Simulation summary

Compound; Symmetry; Theory; Result
C22H13ClN2; P-1; r²SCAN+rVV10; "mean atoms-in-molecules (AIM) charge on C 0.08 e; mean atoms-in-molecules (AIM) charge on H 0.07 e; mean atoms-in-molecules (AIM) charge on N -1.25 e; mean atoms-in-molecules (AIM) charge on Cl -0.26 e"
Zn3Co4Ti; I4/mmm; r²SCAN; "mean atoms-in-molecules (AIM) charge on Ti 1.35 e; mean atoms-in-molecules (AIM) charge on Co -0.37 e; mean atoms-in-molecules (AIM) charge on Zn 0.04 e"
calcium lanthanum sulfide (CaLa2S4); Pnma; r²SCAN+rVV10; "mean atoms-in-molecules (AIM) charge on Ca 1.56 e; mean atoms-in-molecules (AIM) charge on La 1.92 e; mean atoms-in-molecules (AIM) charge on S -1.35 e"
MgZrCu3; Cmcm; r²SCAN; "mean atoms-in-molecules (AIM) charge on Mg 1.48 e; mean atoms-in-molecules (AIM) charge on Zr 1.35 e; mean atoms-in-molecules (AIM) charge on Cu -0.94 e"
ordered Sr0.5Ca0.5Se; P4/mmm; r²SCAN+rVV10; "mean atoms-in-molecules (AIM) charge on Sr 1.49 e; mean atoms-in-molecules (AIM) charge on Ca 1.52 e; mean atoms-in-molecules (AIM) charge on Se -1.50 e"
C6H14ClNO5; P21; r²SCAN+rVV10; "mean atoms-in-molecules (AIM) charge on C 0.57 e; mean atoms-in-molecules (AIM) charge on H 0.31 e; mean atoms-in-molecules (AIM) charge on O -1.17 e; mean atoms-in-molecules (AIM) charge on N -1.16 e; mean atoms-in-molecules (AIM) charge on Cl -0.75 e"
Ba2YFeO6; Fm-3m; r²SCAN+U; "mean atoms-in-molecules (AIM) charge on Ba 1.57 e; mean atoms-in-molecules (AIM) charge on Y 2.17 e; mean atoms-in-molecules (AIM) charge on Fe 2.02 e; mean atoms-in-molecules (AIM) charge on O -1.22 e"
AcAsS3; Pna21; r²SCAN+rVV10; "mean atoms-in-molecules (AIM) charge on Ac 2.13 e; mean atoms-in-molecules (AIM) charge on As 0.87 e; mean atoms-in-molecules (AIM) charge on S -1.00 e"